{"formula": "Co3Ni", "sg": "P6_3/mmc, No. 194", "case": "transition: Curie", "xc": "PBE force theorem, mean field", "Curie temperature T_C in the mean-field approximation (force theorem) [K]": 1676}